Computed values

| compound | space group | system | lab value | functional | remark | result |
|---|---|---|---|---|---|---|
| C5H8ClN3 | C2/m | - | - | r2SCAN and r2SCAN+rVV10 | - | εs 5.0 |
| Ca4Ag2AuIn | R-3m | - | - | r²SCAN | - | cell volume per atom 25.3 Å³/atom |
| Mn2CrGa | P4/mmm | - | - | r²SCAN | - | number of 4p electrons per gallium atom in filled states 2.8; mean energy of the filled gallium 4p states measured from the Fermi level -3.73 eV |
| PrAgAs2 | Pnma | - | - | r2SCAN with the coupling to phonons | - | electronic specific heat coefficient γ calculated with r2SCAN 1.31 mJ/(mol K²) |
| L12 Pt3Er | - | - | - | r²SCAN | metallic, and in good metals electrons carry most of the heat | B/G 2.39; speed of sound (longitudinal) 4.06 km s⁻¹; transverse acoustic velocity 2.10 km s⁻¹; Debye sound velocity vD 2.35 km s⁻¹; Debye temperature TD 274 K; lower limit of lattice thermal conductivity 0.70 W/m-K |
| cubic RhNb3 | Fm-3m, cubic | - | - | TPSS | doubtful | Fermi velocity averaged over the Fermi surface 3.362 10⁵ m/s |
| BaZr0.25Ge0.75O3/PbHf0.25Ti0.75O3 on BaZr0.25Ge0.75O3(001) | - | - | - | a dielectric-dependent hybrid + SOC | - | Ev(BaZr0.25Ge0.75O3) - Ev(PbHf0.25Ti0.75O3) -1.088 eV; calculated bandgap of BaZr0.25Ge0.75O3 3.768 eV; calculated bandgap of PbHf0.25Ti0.75O3 2.500 eV |
| rhombohedral BiRbS2 | R-3m, rhombohedral | temperature: 300 K | - | r2SCAN+rVV10 | - | frequency below which phonons contribute 50% of κL in 100 nm grains 55 cm-1; frequency below which phonons contribute 90% of κL in 100 nm grains 134 cm-1 |
| tetragonal RhCoScSi2 | I-4m2, tetragonal | - | - | r²SCAN | without LO-TO splitting | top zone-centre optical mode 501 cm-1 |
| monoclinic PtNi3Si4 | P21/m, monoclinic | (100) face, top layer half a plane of Si, then 2 Si and, on the other side, top layer half a plane of Si, then Si and Ni2Pt2 | - | r²SCAN | - | average surface energy 2.15 J m-2; average of the principal surface stresses (mean of both faces, tension positive) 2.5 N/m |
| Cr(110) on GaN(11−20) | - | - | - | r2SCAN+rVV10 | - | interfacial distance 1.71 Å |
| tetragonal Zn4MgTe5 | I-4, tetragonal | - | - | HSEsol | - | electronic contribution to the dielectric constant 6.90; min ω_opt(Γ) 62 cm-1; frequency of the highest optical mode at the Γ point (LO–TO splitting included) 270 cm-1 |
| PtCuAuZn | Pmmm | - | - | r²SCAN | - | cell volume per atom 14.3 Å³/atom |
| rhombohedral In2Cs3Cl9 | R-3c, rhombohedral | - | - | r2SCAN+rVV10 shifted to the HSE06 gap | - | refractive index perpendicular to the c axis at 589 nm 1.78; refractive index at 589 nm for light polarized along c 1.77 |
| monoclinic Cd2MgCl6 | C2/m, monoclinic | - | - | r2SCAN+D3(BJ) | - | lowest zone-centre optic mode frequency (negative when imaginary) 39.42 cm-1 |
| monoclinic Ga2CdSe2S2 | C2, monoclinic | - | - | the study of doping limits (r2SCAN, against HSE06's band edges) | - | n-type Fermi-level pinning position below the conduction band edge 0.178 eV; lowest Fermi level attainable by p-type doping, referenced to the VBM 0.81 eV |
| triclinic C17H11LaO11 | P-1, triclinic | - | - | r2SCAN+rVV10 | - | modulus of elasticity in shear 11.7 GPa; modulus of elasticity 29.8 GPa; Poisson coefficient 0.27; mass density 2.23 g/cm3; bulk modulus under hydrostatic loading 16.3 GPa; universal elastic anisotropy (AU) 8.6 |
| orthorhombic Pt6PdSb2 | Immm, orthorhombic | - | - | r²SCAN | - | number of 4d electrons per palladium atom in filled states 9.3; mean energy of the filled palladium 4d states measured from the Fermi level -2.44 eV; number of 5d electrons per platinum atom in filled states 9.1; mean energy of the filled platinum 5d states measured from the Fermi level -3.28 eV; number of 5s electrons per antimony atom in filled states 1.6; mean energy of the filled antimony 5s states measured from the Fermi level -10.48 eV |
| tetragonal Cu4Pt | I4/m, tetragonal | - | - | r2SCAN, from the Fermi surface | - | mean intraband plasma frequency 6.68 eV |
| orthorhombic AlInAsSb | Pmm2, orthorhombic | -1.2% strain applied along the [010] axis | - | PBEsol | - | strain energy per atom 0.973 meV per atom; uniaxial normal stress (compression negative) -0.921 GPa |
| rhombohedral lanthanum iron oxide | - | - | LaFeO3 (orthorhombic perovskite, Pnma): saturation moment per atom 0.0088 μB (single crystal, in a saturating field, weak ferromagnetic moment of canted antiferromagnet, bulk) | r2SCAN+U | - | magnetic moment per atom 0.00 μ_B/atom |
| orthorhombic PtHfGe | Pnma, orthorhombic | - | - | r²SCAN | - | first-neighbor distance r(Pt–Ge) 2.51 Å; first-neighbor distance r(Hf–Ge) 2.75 Å |
| Ga3Al5O12 | P1 | temperature: 300 | - | r²SCAN | - | r2SCAN BTE lattice thermal conductivity along c at 300 K 19.74 W/m-K |
| Ag2CdSnTe4 | I-42m | +2% uniaxial strain along [001] | - | SCAN | - | calculated energy band gap 0.00 eV |